DFT results

formula & space group & functional & result \\
\hline
ScCsS$_{2}$ & No. 164 & DFT-r2SCAN & unit cell volume 105.0 Å³; number of formula units Z 1 \\
CaAgF5 & P-1 & DFT-r2SCAN & unit cell volume 220.4 Å³; number of atoms in the cell 14 \\
lithium aluminum diselenide & No. 39 & SCAN & unit cell volume 741.4 Å³; number of atoms in the cell 32; volume per atom 23.17 Å³ \\
TiRhAs & Pnma & r2SCAN+rVV10 & unit cell volume 177.7 Å³; number of formula units Z 4 \\
Cs$_{2}$O$_{8}$IBr & No. 119 & DFT-r2SCAN & unit cell volume 507.3 Å³; number of atoms in the cell 24 \\
SnSi$_{5}$ & No. 156 & GFN1-xTB (tight binding) & unit cell volume 140.3 Å³; number of formula units Z 1 \\
SiSn & No. 156 & GFN1-xTB (tight binding) & unit cell volume 324.4 Å³; number of formula units Z 6 \\
ScHoTe & No. 129 & r2SCAN+rVV10 & unit cell volume (Z = 2) 147.4 Å³ \\